Computed values

When V5Ir [No. 65] is calculated with DFT-PBEsol, the lowest optical phonon at the zone centre (negative if imaginary) is 145.8 cm⁻¹, the electron-phonon coupling constant λ is 0.338 and the electrons' mean free path at 300 K is 7.240 nm.
When Cs2Na2SeTe [No. 99] is calculated with DFT-r2SCAN, the lowest optical phonon at the zone centre (negative if imaginary) is 43.99 cm⁻¹, the mean electronic relative permittivity is 3.858, the long-wavelength refractive index (mean over directions) is 1.964 and the birefringence (extraordinary less ordinary index) is -0.017.